{"compound": "copper(II) diphosphate", "space_group": "P2_1/m, #11", "method": "r²SCAN+rVV10", "unit cell volume [Å³]": 498.1, "number of atoms in the cell": 44, "volume per atom [Å³]": 11.32}
{"compound": "ZnBi2F8", "space_group": "C2/m", "method": "r²SCAN+D3(BJ)", "unit cell volume [Å³]": 313.9, "number of formula units Z": 2}
{"compound": "Hf3C2N", "space_group": "P-3m1", "method": "DFT (PBEsol)", "unit cell volume (Z = 1) [Å³]": 71.67, "volume per atom [Å³]": 11.95}
{"compound": "Cu2ZrTe2S", "space_group": "C2/m", "method": "DFT (r2SCAN)", "unit cell volume [Å³]": 565.7, "number of atoms in the cell": 24}
{"compound": "Ca3SiO", "space_group": "Imma, #74", "method": "SOGGA", "unit cell volume [Å³]": 404.6, "number of atoms in the cell": 20}
{"compound": "As4Te3SeCl4", "space_group": "P1", "method": "PET-OMat-S+D3(BJ) (machine-learned potential)", "unit cell volume (Z = 1) [Å³]": 315.6}
{"compound": "SrCa2NP", "space_group": "P4/mmm", "method": "hybrid DFT (HSE06)", "unit cell volume [Å³]": 112.7, "number of atoms in the cell": 5}
{"compound": "Ba2PtCu", "space_group": "R3m, #160", "method": "DFT (r2SCAN)", "unit cell volume (hexagonal axes) [Å³]": 443.8, "number of formula units Z": 3}
{"compound": "CrNi5Cu2", "space_group": "I4/mmm", "method": "MACE-MPA-0 (machine-learned potential)", "unit cell volume [Å³]": 180.8, "number of formula units Z": 2}
{"compound": "ScSbS2", "space_group": "C2/c, #15", "method": "hybrid DFT (HSE06)", "unit cell volume [Å³]": 378.6, "number of formula units Z": 4, "volume per atom [Å³]": 23.67}
{"compound": "V2MoWO8", "space_group": "P1, #1", "method": "MACE-MPA-0 (machine-learned potential)", "unit cell volume [Å³]": 129.4, "number of formula units Z": 1}
{"compound": "Cd2Al2Se5", "space_group": "P-3m1, #164", "method": "DFT (LDA)", "unit cell volume (Z = 1) [Å³]": 212.5}
{"compound": "YbLu3Co8", "space_group": "P-4m2, #115", "method": "DFT (PBEsol)", "remark": "doubtful", "unit cell volume [Å³]": 169.0, "number of atoms in the cell": 12, "volume per atom [Å³]": 14.08}
{"compound": "La2B2O4SeS", "space_group": "Cm", "method": "optB88-vdW", "unit cell volume (Z = 2) [Å³]": 445.2}
{"compound": "YCuOSe", "space_group": "P4/nmm", "method": "DFT (PBEsol)", "unit cell volume [Å³]": 126.6, "number of atoms in the cell": 8}
{"compound": "half-Heusler LiAuSb", "method": "rev-vdW-DF2", "unit cell volume (Z = 4) [Å³]": 269.3}